Al2GaInSb4 (P222, orthorhombic) by MACE-MPA-0 (machine-learned potential) => unit cell volume 200.3 Å³, number of formula units Z 1
Sn3Lu5 (P6_3/mcm, hexagonal) by r2SCAN+D4 => cell volume 415.0 Å³, number of atoms in the cell 16